Computed values

Ag8Zn4In in C2/m
functional: r²SCAN
interband contribution to ε_2 at 0.5 eV: 91
interband contribution to ε_2 at 0.75 eV: 60
interband contribution to ε_2 at 1 eV: 22
interband contribution to ε_2 at 1.25 eV: 13
interband contribution to ε_2 at 1.5 eV: 11
interband contribution to ε_2 at 2 eV: 12

Ga2Ir2BaB in P4/mmm, no. 123
functional: r²SCAN
interband contribution to ε_2 at 3 eV: 12
interband contribution to ε_2 at 5 eV: 9.9

Ca5Ga2Sn5 in C2/m
functional: r²SCAN
interband contribution to ε_2 at 0.5 eV: 53
interband contribution to ε_2 at 0.75 eV: 35
interband contribution to ε_2 at 1 eV: 25
interband contribution to ε_2 at 1.25 eV: 22
interband contribution to ε_2 at 1.5 eV: 23
interband contribution to ε_2 at 2 eV: 19

Ga7IrBa2 in P-4m2, no. 115
functional: r²SCAN
interband contribution to ε_2 at 0.5 eV: 67
interband contribution to ε_2 at 0.75 eV: 48
interband contribution to ε_2 at 1 eV: 28
interband contribution to ε_2 at 1.25 eV: 23
interband contribution to ε_2 at 1.5 eV: 35
interband contribution to ε_2 at 2 eV: 20

YZn2Ga in P63/mmc
functional: r²SCAN
interband contribution to ε_2 at 0.5 eV: 34
interband contribution to ε_2 at 0.75 eV: 30
interband contribution to ε_2 at 1 eV: 29
interband contribution to ε_2 at 1.25 eV: 26
interband contribution to ε_2 at 1.5 eV: 30
interband contribution to ε_2 at 2 eV: 42

AlAg6 in R-3, no. 148
functional: r²SCAN
interband contribution to ε_2 at 3 eV: 5.5
interband contribution to ε_2 at 5 eV: 3.7

V3SiC2 in P6_3/mmc, no. 194
functional: r²SCAN
interband contribution to ε_2 at 0.5 eV: 88
interband contribution to ε_2 at 0.75 eV: 47
interband contribution to ε_2 at 1 eV: 29
interband contribution to ε_2 at 1.25 eV: 25
interband contribution to ε_2 at 1.5 eV: 18
interband contribution to ε_2 at 2 eV: 13

BiInPt2 in P-6m2, no. 187
functional: r²SCAN
interband contribution to ε_2 at 0.5 eV: 20
interband contribution to ε_2 at 0.75 eV: 8.5
interband contribution to ε_2 at 1 eV: 11
interband contribution to ε_2 at 1.25 eV: 23
interband contribution to ε_2 at 1.5 eV: 33
interband contribution to ε_2 at 2 eV: 22